We ran r²SCAN with HSE06's shift on Zr23.3La12O64.7 glass (remark: a learned potential made the glass) and found that its calculated Tauc gap is 5.195 eV and its refractive index at 633 nm is 2.137.
When Hf–Si–O–N glass (28 at.% Hf, 8.4 at.% Si, 45.2 at.% O and 18.4 at.% N) is calculated with r²SCAN with HSE06's shift (remark: a learned potential made the glass), the calculated Tauc gap is 4.116 eV and the refractive index at 633 nm is 2.178.
When B14.7P9.9Si9.6O65.9 glass is calculated with r²SCAN with HSE06's shift (remark: a learned potential made the glass), the calculated Tauc gap is 7.664 eV and the refractive index at 633 nm is 1.490.
We ran r²SCAN with HSE06's shift on Si–Sr–O–N glass (32.1 at.% Si, 7.5 at.% Sr, 37.4 at.% O and 22.9 at.% N) (remark: a learned potential made the glass) and found that its calculated Tauc gap is 5.381 eV and its refractive index at 633 nm is 1.725.
We ran r²SCAN with HSE06's shift on La–Si–O–N glass (38.9 at.% La, 4.8 at.% Si, 32.6 at.% O and 23.6 at.% N) (remark: a learned potential made the glass) and found that its calculated Tauc gap is 2.95 eV and its refractive index at 633 nm is 2.369.
We ran r²SCAN with HSE06's shift on GeAsTeSe glass (atomic ratio Ge:As:Te:Se = 27:6:27:40) (remark: a learned potential made the glass; this method failed a lab check: Tauc gap, between like materials) and found that its calculated Tauc gap is 0.996 eV.
We ran r²SCAN with HSE06's shift on GeSiS glass (atomic ratio Ge:Si:S = 39:10:51) (remark: a learned potential made the glass; this method failed a lab check: Tauc gap, between like materials) and found that its calculated Tauc gap is 0.997 eV.
When amorphous Ge50Sb19S31 is calculated with r²SCAN with HSE06's shift (remark: a learned potential made the glass; this method failed a lab check: Tauc gap, between like materials), the calculated Tauc gap is 0.348 eV.
We ran r²SCAN with HSE06's shift on amorphous As27Ge15Se43Te15 (remark: a learned potential made the glass; this method failed a lab check: Tauc gap, between like materials) and found that its calculated Tauc gap is 1.211 eV.
When Si25.2Y9.8O65 glass is calculated with r²SCAN with HSE06's shift (remark: a learned potential made the glass), the calculated Tauc gap is 6.701 eV and the refractive index at 633 nm is 1.628.
We ran r²SCAN with HSE06's shift on Zr11.4Ta10.4Si9.8O68.4 glass (remark: a learned potential made the glass) and found that its calculated Tauc gap is 5.059 eV and its refractive index at 633 nm is 1.927.
When GeTeSe glass (atomic ratio Ge:Te:Se = 32:53:15) is calculated with r²SCAN with HSE06's shift (remark: a learned potential made the glass; this method failed a lab check: Tauc gap, between like materials), the calculated Tauc gap is 0.615 eV.